First-principles data

## high-pressure clinoenstatite (MgSiO3) (space group C2/c), N on O's site, site 8f at 0.15 0.44 0.58
r²SCAN with HSE06 band edges results
remark: further charges may be stable
unpaired-spin count for q = 0: 1
unpaired-spin count for q = -1: 0.00